Calculated properties

| crystal | symmetry | functional | formation energy relative to the convex hull [meV per atom] | E_coh [eV per atom] | density of states at the Fermi energy [per eV per atom] | unrenormalised electronic heat capacity coefficient [mJ/(mol K²)] | theoretical density [g/cm^3] |
|---|---|---|---|---|---|---|---|
| YFe | Pnma | r2SCAN meta-GGA | 124 | 4.28 | 0.76 | 3.56 | 5.44 |